First-principles data

Calculations on monoclinic InPd<sub>2</sub>Sr<sub>2</sub> (No. 15) with r2SCAN+rVV10 yield a magnetic moment of 0.00 μB/formula unit.
Calculations on trigonal Dy<sub>3</sub>CdO<sub>2</sub>B<sub>2</sub>H<sub>8</sub>Br<sub>4</sub>F (No. 143) with DFT (r2SCAN) (remark: 4f moments left out) yield a total spin moment of 0.00 μB per formula unit.
Calculations on cubic TiGaCu<sub>3</sub>Se<sub>4</sub> (No. 215) with hybrid DFT (HSE06) yield a magnetic moment of 0.00 μB per formula unit.
With DFT (r2SCAN), we obtain for orthorhombic GaLaCaO<sub>4</sub> (No. 62) a magnetic moment of 0.00 μB/formula unit.
Calculations on corundum-type Ti<sub>2</sub>O<sub>3</sub> with r2SCAN+rVV10 yield a net magnetic moment of 0.00 μB per formula unit.
With DFT (r2SCAN), we obtain for SrCuIn5 (Cm) a magnetic moment per formula unit of 0.00 μB.
Calculations on NaMnAs (P4/nmm) with DFT (r2SCAN) yield a net magnetic moment per formula unit of 0.00 μB.
With DFT (r2SCAN), we obtain for monoclinic Al<sub>6</sub>Mg<sub>8</sub>Sr<sub>2</sub>KCsSi<sub>2</sub>N<sub>16</sub> (No. 10) a total magnetic moment of 0.00 μB per formula unit.
With DFT (r2SCAN), we obtain for W8Cr (R-3) a magnetic moment per formula unit of 0.00 μB.
Calculations on trigonal Mg<sub>4</sub>B<sub>2</sub>O<sub>3</sub> (No. 164) with DFT (r2SCAN) yield a magnetic moment per formula unit of 0.00 μB.
With r2SCAN+rVV10, we obtain for PtC6Bi2 (R-3m) a magnetic moment of 0.00 μB per formula unit.
With DFT-PBEsol, we obtain for hexagonal Zn<sub>3</sub>Pt<sub>2</sub>Nd (No. 191) (remark: another spin order may be lower) a net moment of 3.52 μB per formula unit.
With DFT (LDA), we obtain for tetragonal SnBeRu<sub>4</sub>Cr<sub>2</sub> (No. 123) (remark: doubtful; another spin order may be lower) a total spin moment of 1.03 μB per formula unit.
With r2SCAN+SOC, we obtain for CrMn2Ga (Fm-3m) (remark: doubtful: the run may have ended in a false, metastable or unconverged electronic or spin state) a net magnetic moment per formula unit of 11.53 μB.
With r2SCAN+rVV10, we obtain for monoclinic Cu<sub>3</sub>Te<sub>2</sub>O<sub>6</sub>F<sub>2</sub> (No. 12) a total magnetic moment of 0.00 μB per formula unit.
Calculations on rhombohedral V<sub>3</sub>CuO<sub>7</sub> (No. 148) with DFT (r2SCAN) (remark: another spin order may be lower) yield a magnetic moment of 2.00 μB/formula unit.